Simulation summary

When the (001) face of barium rhodium germanide BaRhGe3 [I4mm] (a half-occupied layer of Ba termination above Ge) is calculated with DFT (r2SCAN), the E_vac − E_F is 2.14 eV.
We ran r2SCAN+rVV10 on the Ba-Ir compound BaIr [P63/mmc] and found that its number of electrons per f.u. not assigned to any atom is 0.05.